Simulation summary

monoclinic Co2Sr3O6 (C2/c) was studied in r²SCAN+U, where its cell volume V (44 atoms) equals 556.2 Å³.